Simulation summary

Formula & Space group & Method & Lowest optical phonon at the zone centre (negative if imaginary) [cm⁻¹] \\
\hline
PtZn3 & P63/mmc & HSE12s & 70.78 \\